Computed values

At the r2SCAN meta-GGA level, In4Al2NAs5 in Pm (on the lattice of In4Al2NP5) (remark: without LO-TO splitting) shows a highest phonon wavenumber at q = 0 (without LO–TO splitting) of 540 1/cm. At the SevenNet-l3i5 (machine-learned potential) level, Ba2WO4 in I4/mmm, tetragonal (remark: doubtful: it relaxed to a cell whose proportions differ from the given one's by over 8%; without LO-TO splitting) shows a highest phonon wavenumber at q = 0 (without LO–TO splitting) of 638 1/cm. At the r2SCAN meta-GGA level, ordered LiGaSe1.5Te0.5 in C2, monoclinic (ε_biax = +2% in the (010) plane) (remark: without LO-TO splitting) shows a highest phonon wavenumber at q = 0 (without LO–TO splitting) of 328 1/cm. According to DFT (PBEsol), Ti2Mo2Rh in I4/mmm, tetragonal (remark: without LO-TO splitting) has a highest phonon wavenumber at q = 0 (without LO–TO splitting) of 310 1/cm. According to PET-OMat-S (machine-learned potential), InGaAlN3 in P3m1, trigonal (remark: without LO-TO splitting) has a highest phonon wavenumber at q = 0 (without LO–TO splitting) of 725 1/cm. According to HSE06 hybrid DFT, NbZr2 in P6/mmm, hexagonal (remark: without LO-TO splitting) has a highest phonon wavenumber at q = 0 (without LO–TO splitting) of 171 1/cm. According to r2SCAN+rVV10, cesium hexachlorotitanate in Fm-3m, cubic (remark: without LO-TO splitting) has a highest phonon wavenumber at q = 0 (without LO–TO splitting) of 326 1/cm. At the r2SCAN meta-GGA level, AgIrS2 in P2_1/m, monoclinic (remark: without LO-TO splitting) shows a highest phonon wavenumber at q = 0 (without LO–TO splitting) of 416 1/cm. At the r2SCAN meta-GGA level, LuBiO4 in P2/c, monoclinic (remark: without LO-TO splitting) shows a highest phonon wavenumber at q = 0 (without LO–TO splitting) of 653 1/cm. At the EAM (force field) level, W2Co3Al in Cmmm, orthorhombic (ε_biax = -1.2% in the (001) plane) (remark: doubtful: it relaxed to a cell whose proportions differ from the given one's by over 8%; without LO-TO splitting) shows a highest phonon wavenumber at q = 0 (without LO–TO splitting) of 316 1/cm. According to r2SCAN meta-GGA, Ba3Lu2O6 in I4/mmm, tetragonal (remark: has imaginary modes; without LO-TO splitting) has a highest phonon wavenumber at q = 0 (without LO–TO splitting) of 579 1/cm. According to HSE06 hybrid DFT, ordered Al0.25Ga0.75As0.25Sb0.75 in Pmm2, orthorhombic (remark: without LO-TO splitting) has a highest phonon wavenumber at q = 0 (without LO–TO splitting) of 339 1/cm. At the PET-OMat-S (machine-learned potential) level, LuTl2InCl6 in R3, rhombohedral (remark: without LO-TO splitting) shows a highest phonon wavenumber at q = 0 (without LO–TO splitting) of 258 1/cm. At the HSE06 hybrid DFT level, AuCu2Hg in I-4m2, tetragonal (remark: without LO-TO splitting) shows a highest phonon wavenumber at q = 0 (without LO–TO splitting) of 151 1/cm. According to PET-MAD-S 1.6 (machine-learned potential), ordered Mg0.25Hg0.75Te in P-4m2, tetragonal (remark: without LO-TO splitting) has a highest phonon wavenumber at q = 0 (without LO–TO splitting) of 258 1/cm. At the BEEF-vdW level, ordered Cd0.25Mg0.75O in Cmmm, orthorhombic (remark: without LO-TO splitting) shows a highest phonon wavenumber at q = 0 (without LO–TO splitting) of 557 1/cm. According to DFT (PBEsol), Na2Hf2O5 in C2/m, monoclinic (uniaxial strain ε = -0.75% along [100]) (remark: without LO-TO splitting) has a highest phonon wavenumber at q = 0 (without LO–TO splitting) of 808 1/cm. According to r2SCAN meta-GGA, Y(SeO4)F in C2/m, monoclinic (remark: without LO-TO splitting) has a highest phonon wavenumber at q = 0 (without LO–TO splitting) of 959 1/cm. At the r2SCAN meta-GGA level, a 2D sheet of cadmium(II) bromide (+2% in-plane uniaxial strain perpendicular to the shortest lattice vector, other dimensions fixed) (remark: without LO-TO splitting) shows a highest phonon wavenumber at q = 0 (without LO–TO splitting) of 177 1/cm. According to r2SCAN meta-GGA, CaCo3SnGe in P-6m2 (remark: without LO-TO splitting) has a highest phonon wavenumber at q = 0 (without LO–TO splitting) of 309 1/cm. At the DFT (PBEsol) level, BaZnOTe in P3m1, trigonal (remark: without LO-TO splitting) shows a highest phonon wavenumber at q = 0 (without LO–TO splitting) of 504 1/cm. According to DFT (PBEsol), Mg3Y in Pm-3m, cubic (remark: without LO-TO splitting) has a highest phonon wavenumber at q = 0 (without LO–TO splitting) of 229 1/cm. At the r2SCAN meta-GGA level, Ag3AuSe2 in I4_132, cubic (remark: without LO-TO splitting) shows a highest phonon wavenumber at q = 0 (without LO–TO splitting) of 212 1/cm. According to DFT (PBEsol), C4H12I4N2 in P-1, triclinic (remark: without LO-TO splitting) has a highest phonon wavenumber at q = 0 (without LO–TO splitting) of 3041 1/cm.